DFT results

Task: estimate the DFT (r2SCAN) result for hexagonal IrAl₆Si₂ (P-62m).
Answer: energy above hull 70 meV/atom, cohesive energy 4.49 eV/atom, states at Fermi level 0.17 per eV per atom, unenhanced Sommerfeld coefficient 3.60 mJ/(mol K²), density 4.75 g/cm³ and formation energy with spin-orbit coupling -0.261 eV/atom

Q: What does r2SCAN+rVV10 give for CaAg2SiTe4 (I222)?
A: The energy above hull is 70 meV/atom, the cohesive energy is 3.40 eV/atom, the states at Fermi level is 0.03 per eV per atom, the unenhanced Sommerfeld coefficient is 0.56 mJ/(mol K²), the density is 5.62 g/cm³ and the formation energy with spin-orbit coupling is -0.467 eV/atom.

Task: estimate the DFT (r2SCAN) result for monoclinic CoNiSb₆ (C2/m).
Answer: energy above hull 16 meV/atom, cohesive energy 3.21 eV/atom, states at Fermi level 0.40 per eV per atom, unenhanced Sommerfeld coefficient 7.44 mJ/(mol K²), density 7.42 g/cm³ and formation energy with spin-orbit coupling -0.123 eV/atom

Task: estimate the r2SCAN+rVV10 result for hexagonal Pd₂PTe₂ (P6₃/mmc).
Answer: energy above hull 165 meV/atom, cohesive energy 3.73 eV/atom, states at Fermi level 0.51 per eV per atom, unenhanced Sommerfeld coefficient 6.05 mJ/(mol K²), density 7.98 g/cm³ and formation energy with spin-orbit coupling -0.241 eV/atom

Q: What does DFT (r2SCAN) give for orthorhombic MgZr₆Bi (Amm2)?
A: The energy above hull is 94 meV/atom, the cohesive energy is 4.84 eV/atom, the states at Fermi level is 0.92 per eV per atom, the unenhanced Sommerfeld coefficient is 17.36 mJ/(mol K²), the density is 7.01 g/cm³ and the formation energy with spin-orbit coupling is -0.058 eV/atom.

Task: estimate the DFT (r2SCAN) result for C14 Laves phase ErOs₂ (remark: 4f levels left out).
Answer: energy above hull 0.0 meV/atom, states at Fermi level 1.01 per eV per atom, unenhanced Sommerfeld coefficient 7.17 mJ/(mol K²), density 17.28 g/cm³ and formation energy with spin-orbit coupling -0.453 eV/atom

Task: estimate the DFT (r2SCAN) result for Ta6V3Ni3C2 (Imm2).
Answer: energy above hull 0.0 meV/atom, cohesive energy 6.93 eV/atom, states at Fermi level 0.71 per eV per atom, unenhanced Sommerfeld coefficient 23.5 mJ/(mol K²), density 12.65 g/cm³ and formation energy with spin-orbit coupling -0.442 eV/atom

Q: What does DFT (r2SCAN) give for cubic ZrNi₄Sb (F-43m)?
A: The energy above hull is 84 meV/atom, the cohesive energy is 4.80 eV/atom, the states at Fermi level is 0.18 per eV per atom, the unenhanced Sommerfeld coefficient is 2.58 mJ/(mol K²), the density is 9.12 g/cm³ and the formation energy with spin-orbit coupling is -0.324 eV/atom.